DFT results

Calculations on a neutral Ba vacancy defect in rhombohedral BaCu2In [R-3m, #166] (32-atom supercell) with r2SCAN meta-GGA yield a displacement d_max of the most displaced host atom of 0.346 Å.